compound & theory & shortest distance across [Å] & interface dipole [eV] \\
\hline
face-centered cubic Al (110)/orthorhombic Nd₂S₃ (101) interface, lattice match 3 & r2SCAN+rVV10 & 2.34 & 0.634 \\
CaF2-type NiSi₂ (110)/wolframite-type InNbO₄ (110) interface & r2SCAN+rVV10 & 1.71 & -0.11 \\
Pnma Ni2Si(001) on Pnma Ca2Si(001) & r2SCAN+rVV10 & 2.34 & 1.93 \\
cubic SrMg (110)/trigonal CaMg₂Sb₂ (0001) interface & r2SCAN+rVV10 & 2.94 & 0.21 \\